Computed values

PBEsol predicts that WC-type molybdenum phosphide (-1% biaxial strain in the (11-20) plane) has a lowest optical phonon frequency at Γ (imaginary shown as negative) of 419.3 1/cm, an electron-phonon coupling parameter of 0.263 and an electronic mean free path at T = 300 K of 11.50 nm.